Simulation summary

| Compound | Space group | Theory | Result |
|---|---|---|---|
| SnGe2S6 | C2/c | r2SCAN+rVV10 | mean Bader basin volume (Sn) 18.1 Å³; mean Bader basin volume (Ge) 12.8 Å³; mean Bader basin volume (S) 29.2 Å³ |
| C15 TaBe2 | - | r²SCAN | mean Bader basin volume (Ta) 17.6 Å³; mean Bader basin volume (Be) 8.4 Å³ |
| CsPm(SeO4)2 | P-3 | r²SCAN | mean Bader basin volume (Cs) 37.8 Å³; mean Bader basin volume (Pm) 16.6 Å³; mean Bader basin volume (Se) 8.5 Å³; mean Bader basin volume (O) 19.0 Å³ |
| Ho(OH)3 (holmium trihydroxide) | P63/m | r²SCAN | mean Bader basin volume (Ho) 12.2 Å³; mean Bader basin volume (O) 12.8 Å³; mean Bader basin volume (H) 2.7 Å³ |
| BaGaAs2 | C2/c | r2SCAN+rVV10 | mean Bader basin volume (Ba) 29.6 Å³; mean Bader basin volume (Ga) 16.7 Å³; mean Bader basin volume (As) 32.0 Å³ |
| Sr6Sn2N | Fm-3m | r²SCAN | mean Bader basin volume (Sr) 23.1 Å³; mean Bader basin volume (Sn) 64.2 Å³; mean Bader basin volume (N) 19.2 Å³ |
| TaNiSi | P21/m | r²SCAN | mean Bader basin volume (Ta) 13.8 Å³; mean Bader basin volume (Ni) 12.2 Å³; mean Bader basin volume (Si) 13.9 Å³ |
| BiSc6O12 | R-3 | r²SCAN | mean Bader basin volume (Bi) 12.3 Å³; mean Bader basin volume (Sc) 8.5 Å³; mean Bader basin volume (O) 13.4 Å³ |